DFT results

According to GGA-PBEsol, tetragonal Si8Ge3C5 in I-4m2 has a unit cell volume (32 atoms) of 437.9 Å³.
At the r²SCAN level, monoclinic La2Ge2Si in C2/m shows a cell volume of 494.6 Å³ and a number of atoms in the cell of 20.
According to MACE-MPA-0 (machine-learned potential), monoclinic Ge2Sc2SeTe4 in Cm has a unit cell volume (Z = 2) of 516.2 Å³ and a volume per atom of 28.68 Å³.
At the GGA-PBE level, monoclinic TiVO4 in P2_1/m shows a unit cell volume (Z = 2) of 196.5 Å³.
According to GGA-PBEsol, tetragonal BaFeRhP2 in I-4m2 has a conventional cell volume of 182.9 Å³ and a number of atoms in the cell of 10.
At the MACE-MPA-0 (machine-learned potential) level, hexagonal MoNb5N6 in P-6m2 shows a volume of the conventional unit cell (12 atoms) of 129.2 Å³.
At the HISS+SOC level, rhombohedral InB3N3As in R3m shows a conventional cell volume (hexagonal axes) of 237.2 Å³, a number of atoms in the cell of 24 and a volume per atom of 9.885 Å³.
According to r²SCAN, SrMg5Te2Se4 in C2 has a volume of the conventional unit cell (Z = 2) of 579.2 Å³.
At the SevenNet-l3i5+D3(BJ) (machine-learned potential) level, tetragonal Na2La2Sn3O10 in I4/mmm shows a cell volume V (34 atoms) of 483.1 Å³ and a volume per atom of 14.21 Å³.
According to EAM (force field), tetragonal TaPt in P4/nmm (remark: doubtful: it relaxed to a cell whose proportions differ from the given one's by over 8%) has a volume of the unit cell of 68.68 Å³ and a number of atoms in the cell of 4.
According to MACE-MPA-0 (machine-learned potential), monoclinic InGaAsBi in Cm has a volume of the unit cell of 501.4 Å³ and a number of atoms in the cell of 16.
At the GGA-PBEsol level, rhombohedral MgSc2SiS6 in R-3 shows a volume of the conventional unit cell (hexagonal axes, Z = 3) of 572.2 Å³.
According to GGA-PBEsol, tetragonal LiZnSc4Ni2 in P4/mmm has a conventional cell volume of 135.1 Å³ and a number of atoms in the cell of 8.
According to GGA-PBEsol, orthorhombic CaAu2SiSe4 in I222 has a unit-cell volume of 396.6 Å³ and a number of atoms in the cell of 16.
At the GGA-PBEsol level, monoclinic ZnN2H4Te in P2_1 shows a volume of the conventional unit cell of 205.2 Å³ and a number of formula units Z of 2.
At the r²SCAN level, orthorhombic Sr4CuAgN2 in Amm2 shows a unit-cell volume (16 atoms) of 378.9 Å³.